According to r²SCAN+U, PuRhPbO₆ (P3̄1c) has an energy above hull of 211 meV/atom and a density of 8.18 g/cm³.